- CsNdZnTe₃ (space group Cmcm, orthorhombic): r2SCAN+rVV10 highest phonon frequency 193 cm-1, highest longitudinal phonon frequency at gamma 193 cm-1, mean phonon frequency 94 cm-1, Debye temperature of the mean phonon frequency 180 K, widest phonon gap 0 cm-1, zero point energy 17.4 meV/atom
- Y₂O₂Te (yttrium oxytelluride) (space group I4/mmm, tetragonal), neutral missing Te atom (v_Te), 25-atom cell, from the pure elements: GGA-PBEsol defect formation energy 3.49 eV
- Cs2TlV3F12 (space group P-1): r2SCAN+U magnetisation 0.23 T
- ScRh2Si (space group Cmcm): r2SCAN meta-GGA elastic constant (C44) 71.9 GPa, elastic constant (C55) 79.6 GPa, elastic constant (C66) 93.3 GPa
- Sc₃Hf (space group Imm2, orthorhombic): r2SCAN meta-GGA (remark: metallic, and in good metals electrons carry most of the heat) bulk over shear modulus 1.61, longitudinal sound speed 4.78 km/s, transverse sound speed 2.79 km/s, mean sound speed 3.09 km/s, Debye temperature 319 K, minimum lattice thermal conductivity 0.69 W/(m K)
- Li₄GeS₄ (lithium orthothiogermanate) (space group Pnma, orthorhombic): r2SCAN meta-GGA field gradient Vzz (Ge) 2.71 ×10²¹ V/m², field gradient's asymmetry (Ge) 0.38, quadrupole coupling size (Ge) 12.8 MHz, highest NQR line (Ge) 2.12 MHz
- Ag2ZnSnSe3S (space group Cm): r2SCAN+rVV10 density 5.56 g/cm³, energy above competing phases 48 meV/atom, cohesive energy 3.24 eV/atom
- olivine-type NaYGeO₄: r2SCAN with independent particles and HSE06's gap, at long wavelengths long-wave birefringence by independent particles 0.028, long-wave refractive index by independent particles 1.72